Ba2HgO2Cl2 in No. 12, against: GaAs
functional: DD-RSH-CAM
computed band gap by DD-RSH-CAM: 6.80 eV